{"compound": "ScMgPt5Si2", "space_group": "P4/mmm", "method": "DFT-r2SCAN", "real part of the relative permittivity at 633 nm": -15, "imaginary permittivity ε″ at 633 nm": 28}
{"compound": "rhombohedral Cs2BaP2O6", "space_group": "R-3m", "method": "r²SCAN shifted to the HSE06 gap", "ordinary refractive index at 589 nm": 1.71, "index of refraction along c at a wavelength of 589 nm": 1.70}
{"compound": "triclinic C10H9ClO3", "space_group": "P-1", "method": "r²SCAN+rVV10 shifted to the HSE06 gap", "calculated absorption onset relative to the band gap [eV]": 0.01, "energy at which direct absorption first reaches 10 per micrometre [eV]": 3.10, "direct absorption coefficient at 589 nm [per μm]": 0.00, "ideal solar cell efficiency for a 0.5 μm thick absorber with direct absorption only [%]": 3.9}
{"compound": "orthorhombic C7H8O3S", "space_group": "P212121", "method": "r²SCAN+rVV10", "calculated lowest direct bandgap [eV]": 3.71}
{"compound": "orthorhombic La3Si4", "space_group": "Immm", "method": "DFT-r2SCAN", "remark": "metallic, and in good metals electrons carry most of the heat", "bulk modulus divided by modulus of rigidity": 1.59, "longitudinal sound velocity vL [km s⁻¹]": 5.23, "transverse wave speed cT [km s⁻¹]": 3.06, "average sound speed v_avg [km s⁻¹]": 3.39, "Debye temp. [K]": 350, "κ_min [W/m·K]": 0.76}
{"compound": "CaBe2Ge2-type UCo2P2", "method": "DFT-PBEsol", "GH [GPa]": 93.13, "VRH-averaged elastic modulus E [GPa]": 244.2, "single-crystal elastic constant C11 [GPa]": 333.5, "single-crystal elastic constant C12 [GPa]": 134.2, "single-crystal elastic constant C13 [GPa]": 167.7, "single-crystal elastic constant C33 [GPa]": 335.3}
{"compound": "tetragonal ErCrO4", "space_group": "I4122", "method": "r²SCAN+U and HSE06", "maximum longitudinal piezoelectric coefficient e33* [C/m²]": 0.00, "largest longitudinal piezoelectric charge coefficient [pC/N]": 0.0, "max. shear d coefficient [pC/N]": 2.5, "hydrostatic piezoelectric strain coefficient (magnitude) [pC/N]": 0.0, "highest longitudinal piezoelectric coefficient g [mV m/N]": 0.0, "maximum k_t² [%]": 0.0}
{"compound": "monoclinic La(OH)Se", "space_group": "P21/m", "method": "DFT-HSE06", "calculated band gap Eg [eV]": 3.3}
{"compound": "tetragonal ThP2S6", "space_group": "P42/m", "system": "at 300 K", "method": "r²SCAN+rVV10", "lattice thermal conductivity [W/m·K]": 1.9, "isotopically pure lattice thermal conductivity [W/m·K]": 1.9, "lattice thermal conductivity at a grain size of 100 nm [W/m·K]": 1.2, "thermal diffusivity of the lattice [mm²/s]": 1.4, "constant-volume heat capacity [MJ/(m³ K)]": 1.34, "specific-heat-weighted anharmonic phonon linewidth in percent of frequency": 1.9}
{"compound": "trigonal YCrMoO6", "space_group": "P-31c", "method": "r²SCAN+SOC", "m_orb(Cr) for M ∥ c [μB]": -0.027, "m_orb(Mo) for M ∥ c [μB]": -0.005, "μ_orb of Cr (spins ∥ [1 −1 0]) [μB]": -0.025, "μ_orb of Mo (spins ∥ [1 −1 0]) [μB]": -0.004}
{"compound": "triclinic C22H38N2O6S2", "space_group": "P-1", "method": "r²SCAN+rVV10 shifted to the HSE06 gap", "long-wavelength refractive index": 1.68, "ε_inf": 2.82, "RI at 589 nm": 1.71, "optical anisotropy Δn in the long-wavelength limit": 0.196, "optical anisotropy Δn (589 nm)": 0.233, "Abbe value": 24}
{"compound": "triclinic Na2HfSi2O7", "space_group": "P-1", "system": "at 300 K", "method": "DFT-r2SCAN", "lattice thermal conductivity (κl) along [100] [W/m·K]": 2.2, "phonon thermal conductivity along b [W/m·K]": 2.0, "κ_lat (c axis) [W/m·K]": 1.9}